Simulation summary

compound & symmetry & system & functional & result \\
\hline
Mo$_{2}$ReSSe$_{5}$ & Cm & at 8 GPa & r²SCAN+D3(BJ) & longest distance from Se to its first shell of neighbours 2.512 Å; change in volume -10.64 % \\
Hg2ZnSeTe2 & Imm2 & at 3 GPa & r2SCAN & longest distance from Se to its first shell of neighbours 2.652 Å; change in volume -5.513 % \\
Pb7SnS6Se2 & C2/m & -1% biaxial strain in the (100) plane & HSE06 & longest distance from Se to its first shell of neighbours 3.060 Å; strain normal to the (100) plane 0.987 % \\